| Compound | Space group | Theory | Result | expt. |
|---|---|---|---|---|
| C12H36GaI3O6S6 | R-3, rhombohedral | r2SCAN+rVV10 | energy above hull 117 meV/atom; cohesive energy 3.77 eV/atom; density 2.08 g/cm³; formation energy with spin-orbit coupling -0.341 eV/atom | - |
| C14H19N7 | P-1, triclinic | r2SCAN+rVV10 | energy above hull 235 meV/atom; cohesive energy 4.65 eV/atom; density 1.32 g/cm³ | - |
| GaIn2LiI4 | P2/m, monoclinic | r2SCAN+rVV10 | energy above hull 87 meV/atom; cohesive energy 2.59 eV/atom; density 4.76 g/cm³; formation energy with spin-orbit coupling -0.605 eV/atom | - |
| C14H6CaCuN2O8 | P21/c, monoclinic | r2SCAN+rVV10 | energy above hull 191 meV/atom; cohesive energy 5.67 eV/atom; density 2.15 g/cm³ | - |
| LiTi2O4 | C2/m | r2SCAN+U | energy above hull 39 meV/atom; density 3.66 g/cm³ | - |
| TaAlSr2O6 | P4/mmm, tetragonal | DFT (r2SCAN) | energy above hull 59 meV/atom; cohesive energy 6.53 eV/atom; density 6.61 g/cm³; formation energy with spin-orbit coupling -3.312 eV/atom | - |
| Tl2NaBr3 | Immm, orthorhombic | r2SCAN+rVV10 | energy above hull 37 meV/atom; cohesive energy 2.91 eV/atom; density 5.73 g/cm³; formation energy with spin-orbit coupling -1.143 eV/atom | - |
| HgF | I4/mmm | r2SCAN+rVV10 | energy above hull 0.0 meV/atom; cohesive energy 2.19 eV/atom; density 10.26 g/cm³; formation energy with spin-orbit coupling -1.361 eV/atom | density 8.73 g/cm³ (288 K), formation enthalpy -485.3 kJ/mol for Hg2F2, or -1.257 eV/atom (tetragonal, 298 K) |
| CuIBr5 | P-1, triclinic | r2SCAN+rVV10 | energy above hull 70 meV/atom; cohesive energy 1.99 eV/atom; density 4.07 g/cm³; formation energy with spin-orbit coupling -0.135 eV/atom | - |
| V3SeCl7 | Cm, monoclinic | r2SCAN+U+rVV10 | energy above hull 63 meV/atom; density 3.20 g/cm³ | - |
| HgSbI3 | R-3, rhombohedral | r2SCAN+rVV10 | energy above hull 122 meV/atom; cohesive energy 1.78 eV/atom; density 5.38 g/cm³; formation energy with spin-orbit coupling -0.170 eV/atom | - |
| K4Rb3CsI8 | R-3m, rhombohedral | r2SCAN+rVV10 | energy above hull 10 meV/atom; cohesive energy 2.86 eV/atom; density 3.47 g/cm³; formation energy with spin-orbit coupling -1.689 eV/atom | - |
| NpNaRbBr6 | P-31c, trigonal | r2SCAN+U | energy above hull 6 meV/atom; density 3.83 g/cm³ | - |
| C7H7ClN2 | Cc, monoclinic | r2SCAN+rVV10 | energy above hull 229 meV/atom; cohesive energy 4.88 eV/atom; density 1.51 g/cm³ | - |
| AgSbSeS | R3m, rhombohedral | r2SCAN+rVV10 | energy above hull 124 meV/atom; cohesive energy 3.06 eV/atom; density 5.35 g/cm³; formation energy with spin-orbit coupling -0.116 eV/atom | - |
| RhBiS | P213, cubic | DFT (r2SCAN) | energy above hull 0.0 meV/atom; cohesive energy 4.05 eV/atom; density 9.67 g/cm³; formation energy with spin-orbit coupling -0.458 eV/atom | density 9.88 g/cm³ (pyrite-type derivative, 298 K, X-ray density) |